compound  symmetry  functional  resistivity–mean free path product along the worst axis [×10⁻¹⁶ Ω m²]
Pd5CaP  P4/mmm  r2SCAN  24.4